First-principles data

| Formula | Space group | System | Method | Result |
|---|---|---|---|---|
| NixCa1−xNb2O6 (x = 0.75) | Pbcn | chemically disordered alloy | r2SCAN+U | average sphere-integrated spin moment magnitude per Ni atom 1.71 μ_B |
| Fe0.5Rh1.5O3 | R-3c | random alloy | r2SCAN+U | average sphere-integrated spin moment magnitude per Fe atom 3.89 μ_B; average sphere-integrated spin moment magnitude per O atom 0.05 μ_B |
| Ti0.25Fe0.75B | Pnma | random alloy | DFT-r2SCAN | average sphere-integrated spin moment magnitude per Fe atom 2.12 μ_B |
| La3Ir0.375Nb0.625O7 | Cmcm | random alloy | DFT-r2SCAN | average sphere-integrated spin moment magnitude per Ir atom 0.80 μ_B |